Computed values

* FeCu$_{2}$Ga$_{4}$ in I4/mmm: MACE-MPA-0 (machine-learned potential) lowest optical phonon frequency at Γ (imaginary shown as negative) 43.12 cm⁻¹
* K$_{2}$CaHgCl$_{6}$ in R3: r2SCAN+rVV10 electron effective mass in the ab plane 0.86 m0, c-axis electron effective mass 0.71 m0
* AgSi$_{2}$BO$_{6}$ in C2/c: HSE06 electronic contribution to the dielectric constant 2.72, index of refraction 1.65, Δn 0.042, sub-bandgap reflectance 0.060, electronic dipole polarizability 10.2 Å³ per formula unit
* ZrRuRhGa in F-43m, +3.38% shear deformation between [110] and [001]: PBEsol (remark: without LO-TO splitting) ω$_{max}$(Γ) 221 cm⁻¹
* In$_{2}$IrO$_{6}$ in Pnnm: r²SCAN atomic volume 13.3 Å³ per atom
* LaY$_{2}$Pd$_{9}$ in R-3m: r²SCAN Im ε$_{inter}$ at ħω = 0.5 eV 45, Im ε$_{inter}$ at ħω = 0.75 eV 37, Im ε$_{inter}$ at ħω = 1 eV 36, Im ε$_{inter}$ at ħω = 1.25 eV 35, Im ε$_{inter}$ at ħω = 1.5 eV 33, Im ε$_{inter}$ at ħω = 2 eV 24
* RaPo in Fm-3m, temperature: 600, carriers: electrons, doping: 19: phonons at Γ and the response to a field (r2SCAN+rVV10) DC dielectric constant specified in the AMSET settings 11.5, effective polar optical phonon energy 13 meV
* MgHgS$_{2}$ in P3m1: HSE06 + SOC thermopower S (undoped, a direction, 900 K) -564 uV/K, Seebeck coefficient along c at zero doping and T = 900 K -936 uV/K